First-principles data

Within r2SCAN+DMFT at 600 K with a fixed double counting, paramagnetic, from the conductivity under 0.5 eV, Mn6Fe7 intermetallic (R-3m) is found to have a plasma energy from the DMFT conductivity integrated up to 0.5 eV of 4.49 eV.